orthorhombic Au3 Pd2 Sr3 (Cmcm, no. 63) by r2SCAN → mean interband contribution to Im ε between 800 and 2500 nm 25.6, average 700–1350 nm optical absorption per particle volume for a small spherical nanoparticle in water 9.6 μm² per μm³, average 400–700 nm optical absorption per particle volume for a small spherical nanoparticle in water 25.3 μm² per μm³